Computed values

Q: What does r2SCAN meta-GGA give for orthorhombic MgS2Zn [No. 31]?
A: The energy above hull is 26 meV/atom, the cohesive energy is 3.58 eV/atom and the density is 3.03 g/cm³.

Q: What does r²SCAN + SOC give for orthorhombic BCFe2Y [No. 63]?
A: The orbital moments (spins along b, Fe) is 0.053 μB and the orbital moments (spins along a, B) is -0.001 μB.

Q: What does HSE06 hybrid DFT give for the Re_Al defect in a-O-Al (40 at.% Al, balance O) (mean over sites) (remark: this method failed its lab check; a learned potential made the glass)?
A: The effective correlation energy U (charge +2) is 1.06 eV, the effective correlation energy U (charge +1) is 1.69 eV and the effective correlation energy U (charge 0) is 0.90 eV.

Q: What does r²SCAN+rVV10 give for a-Se0.48Ge0.31Ga0.11Te0.1 (remark: a learned potential made the glass)?
A: The harmonic heat capacity (500 K) is 0.303 J/(g K) and the harmonic heat capacity (600 K) is 0.305 J/(g K).

Q: What does r2SCAN meta-GGA give for hexagonal H9MnRa [No. 194]?
A: The volume is 10.0 Å³ per atom.

Task: estimate the HSE06 hybrid DFT result for inverse spinel CuGa2O4 [Imma].
Answer: electronic permittivity 3.98, refractive index 1.99, birefringence 0.077, reflectance below the gap 0.110 and electronic polarisability 8.50 Å³ per formula unit

Task: estimate the r2SCAN meta-GGA result for PaFeAl2 [Cmcm].
Answer: volume 17.2 Å³ per atom

Task: estimate the r2SCAN meta-GGA result for monoclinic Bi2Li3PuSe6 [No. 12].
Answer: sizes of spin moments (with spin-orbit coupling, Pu) 4.65 μB